compound & space group & functional & cell volume per atom [A^3/atom] \\
\hline
NbAgGa$_2$ intermetallic & P4/mmm, #123 & HSE06 hybrid DFT & 16.2 \\
MgInZr$_8$Cu$_2$ intermetallic & I4/mmm, #139 & MACE-MPA-0 (machine-learned potential) & 21.1 \\